Computed values

With DFT-LDA, we obtain for a neutral N interstitial in Ti8N4O (space group P-4m2) (26-atom cell, from the pure elements) (remark: doubtful: it includes the strain energy of another functional's geometry) a defect formation energy of -4.39 eV.
With r²SCAN+rVV10, we obtain for v_Nb^{0} in Nb2Te3 (space group C2/m) (site 4i at 0.17 0 0.38, Nb-rich) a defect formation energy of 1.41 eV.
With MACE-MPA-0 (machine-learned potential), we obtain for C_i^{0} in FeRh2S4 (space group I41/amd) (28-atom cell, from the pure elements) a defect formation energy of 2.66 eV.
With r2SCAN meta-GGA, we obtain for v_Se^{0} (site 1 of 9) in Hf3Ti2Se9Te (space group P3m1) (45-atom cell, from the pure elements) (remark: doubtful: it includes the strain energy of another functional's geometry) a defect formation energy of 3.93 eV.
Calculations on Sn_Rh^{0} (10-fold site) in HfRhSn (space group P-62c) (36-atom cell, from the pure elements) with HSE06 hybrid DFT (remark: doubtful: it includes the strain energy of another functional's geometry) yield a defect formation energy of 3.18 eV.
Calculations on v_O^{0} in Ra2LuSbO6 (space group Fm-3m) (30-atom cell, from the pure elements) with r2SCAN meta-GGA yield a defect formation energy of 4.89 eV.
Calculations on a neutral Cl vacancy in CsCrVCl6 (space group P312) (27-atom cell, from the pure elements) with DFT (PBEsol) yield a defect formation energy of 2.92 eV.
With r2SCAN meta-GGA, we obtain for v_Ga^{0} in BaPt2Ga2 (space group P21/c) (site 4e at 0.44 0.65 0.19, Ga-rich) a defect formation energy of 2.08 eV.
With r²SCAN+SOC, we obtain for a neutral Ti vacancy (site 2 of 2) in Ti3NbGe8 (space group C222) (24-atom cell, from the pure elements) (remark: doubtful: it includes the strain energy of another functional's geometry) a defect formation energy of 3.26 eV.
With DFT (PBEsol), we obtain for v_Ni^{0} (site 2 of 2) in PtNi6Sn (space group P-6m2) (24-atom cell, from the pure elements) a defect formation energy of 1.01 eV.
Calculations on a neutral Mg vacancy (site 1 of 2) in Mg2Cd3S5 (space group R3m) (30-atom cell, from the pure elements) with HSE06 hybrid DFT (remark: doubtful: it includes the strain energy of another functional's geometry) yield a defect formation energy of 6.84 eV.
Calculations on N_i^{0} in InGa6N7 (space group R3) (28-atom cell, from the pure elements) with r2SCAN meta-GGA yield a defect formation energy of 4.34 eV.
Calculations on v_Pt^{0} (site 1 of 7) in Pt11Al5 (space group P2/m) (32-atom cell, Pt-rich) with DFT (PBEsol) yield a defect formation energy of 1.92 eV.
Calculations on a neutral O vacancy in Sr4MnTiO8 (space group Cmmm) (site 8o at 0.25 0 0.25, O-rich) with r²SCAN+U yield a defect formation energy of 3.67 eV.
Calculations on Se_i^{0} in HfTaTi2Se8 (space group Cm) (36-atom cell, from the pure elements) with MACE-MPA-0 (machine-learned potential) (remark: doubtful: it includes the strain energy of another functional's geometry) yield a defect formation energy of 2.11 eV.
With r2SCAN meta-GGA, we obtain for Ga_i^{0} in NaBaGaF6 (space group P312) (27-atom cell, from the pure elements) a defect formation energy of 2.52 eV.
With r2SCAN meta-GGA, we obtain for a neutral Pt vacancy in CaPtGa (space group Pnma) (Pt-rich) a defect formation energy of 2.40 eV.
With r2SCAN meta-GGA, we obtain for v_Cu^{0} in BaCu8P4 (space group I4/m) (site 8h at 0.01 0.37 0, Cu-rich) a defect formation energy of 0.56 eV.
Calculations on a neutral Zr vacancy in Zr9Mo4Ni (space group P63/mmc) (site 12k at 0.2 0.4 0.06, Zr-rich) with r2SCAN meta-GGA (remark: ends as Ni on Zr's site beside a vacancy of Ni) yield a defect formation energy of 2.79 eV.
Calculations on a neutral Al-on-Ga antisite (next to 1 Al, 8 Ga and 3 Y) in YGa4Al (space group Pmma) (48-atom cell, from the pure elements) with r2SCAN meta-GGA (remark: doubtful: it includes the strain energy of another functional's geometry) yield a defect formation energy of 0.08 eV.
With N12, we obtain for Ru_Rh^{0} in RuRh4 (space group C2/m) (30-atom cell, Rh-rich) (remark: doubtful: it includes the strain energy of another functional's geometry) a defect formation energy of 0.01 eV.
With PET-OMat-S (machine-learned potential), we obtain for a neutral Rb vacancy in RbBC4N4 (space group I41/a) (40-atom cell, from the pure elements) a defect formation energy of 4.07 eV.
Calculations on a neutral Cu interstitial in SnSi7 (space group P21/m) (32-atom cell, Si-rich) with DFT (PBEsol) yield a defect formation energy of 1.00 eV.
Calculations on Al_i^{0} in Ga4Al2PAs5 (space group P1) (24-atom cell, from the pure elements) with HSE06 hybrid DFT (remark: doubtful: it includes the strain energy of another functional's geometry) yield a defect formation energy of 3.24 eV.
With r²SCAN+rVV10, we obtain for a neutral La vacancy in La2Nd2H (space group P4/mmm) (La-rich) a defect formation energy of 1.68 eV.
Calculations on Sn_Ca^{0} (site 1 of 4) in Ca7Sn2GeN2 (space group Cmmm) (24-atom cell, from the pure elements) with optB86b-vdW (remark: doubtful: it includes the strain energy of another functional's geometry) yield a defect formation energy of 1.52 eV.
Calculations on a neutral Se vacancy in Y3Bi2Se (space group P-3m1) (Se-rich) with r²SCAN+rVV10 yield a defect formation energy of 4.78 eV.
With PET-OMat-S (machine-learned potential), we obtain for Fe_Pt^{0} in FePt2Ni (space group P4/mmm) (32-atom cell, from the pure elements) a defect formation energy of 0.24 eV.
Calculations on v_N^{0} in alpha″-Fe8N (N-rich) with r2SCAN meta-GGA yield a defect formation energy of 0.99 eV.
With r²SCAN+rVV10, we obtain for a neutral Se vacancy in telluronevskite (Bi3TeSe2) (space group P-3m1) (site 2d at 1/3 2/3 0.06, Se-rich) a defect formation energy of 1.93 eV.
Calculations on v_Br^{0} (site 1 of 2) in Cs4HBr3 (space group Cmmm) (32-atom cell, from the pure elements) with DFT (PBEsol) yield a defect formation energy of 4.06 eV.
With r²SCAN+D3(BJ)+SOC, we obtain for In_Ga^{0} (5-fold site) in Sc3In3Ga2N8 (space group Cm) (48-atom cell, from the pure elements) (remark: doubtful: it includes the strain energy of another functional's geometry) a defect formation energy of 0.26 eV.